Simulation summary

rhombohedral CoMgSb (#166) / r2SCAN meta-GGA / number of 3d electrons per cobalt atom in filled states 8.1 / centre of gravity of the occupied Co 3d states with respect to the Fermi energy -1.88 eV / number of 5s electrons per antimony atom in filled states 1.7 / centre of gravity of the occupied Sb 5s states with respect to the Fermi energy -10.30 eV / number of 5p electrons per antimony atom in filled states 4.3 / centre of gravity of the occupied Sb 5p states with respect to the Fermi energy -3.72 eV
Ia-3 In2O3(100) on Fm-3m BaS(100) / r2SCAN+rVV10 / shortest interatomic distance across the interface 2.45 Å
Ga5As3Te3 (Pmm2) / r2SCAN+rVV10 / volume per atom 26.2 A^3/atom
triclinic Li2Cs2GeO4 (#2), T/K = 300 / r2SCAN meta-GGA / median phonon mean free path for heat conduction 13 nm / median group speed of heat-conducting phonon modes 1.9 km s⁻¹ / κ-weighted median phonon relaxation time 7.1 ps